First-principles data

Crystal	Space group	System	Method	Remark	Cleavage energy [J/m²]
gamma-PdCl₂	-	2D form, 4 layers	rVV10	-	0.35
Hf2Zr3Se7Te3	Cm	sheet, 1 layer	rVV10	-	0.39
MoWS₃Se	Pmc2₁, No. 26	2D form, 3 layers	PET-MAD-S 1.6+D3(BJ) (machine-learned potential)	-	0.50
TlCaSCl	R3m, No. 160	2D form, 2 layers	r2SCAN+rVV10	-	0.48
ordered In₀.₅Ga₀.₅Se	Pmm2, No. 25	2D form, 1 layer	HSE06+D3	-	0.19
ScSe₅	Cmcm, No. 63	2D form, 2 layers	r2SCAN+D3(BJ)	doubtful	0.31
CuAgS₆	C2/m, No. 12	2D form, 2 layers	rVV10	doubtful: the cells may differ in a second way, such as a distortion that only some of them made, so their differences needn't come from the stated change	0.35
WTe₂	Pmn2₁, No. 31	2D form, 1 layer	rVV10	-	0.43
In3Ga3STe5	Cm	sheet, 1 layer	PET-OMat-S+D3(BJ) (machine-learned potential)	-	0.32
PdSeICl	P-1	sheet, 2 layers	rev-vdW-DF2	doubtful: the cells may differ in a second way, such as a distortion that only some of them made, so their differences needn't come from the stated change	0.32
BiSbSe₂Te	R3m, No. 160	2D form, 1 layer	r2SCAN+D3(BJ)	-	0.33
Al₂Si₂P₃Br₃	P31m, No. 157	2D form, 4 layers	r2SCAN+D3(BJ)	-	0.22